Calculated properties

VFe₄Pd (F4̄3m, #216) | PBEsol+DMFT | electronic specific-heat coefficient γ 179.76 mJ/(mol K²)
Y5In3S (P63/mcm) | DFT-r2SCAN | hull distance 0.0 meV/atom | cohesive energy (E_coh) 4.42 eV atom⁻¹ | DOS(E_F) 0.65 per eV per atom | γ_band 13.68 mJ/(mol K²) | ρ 5.65 g/cm³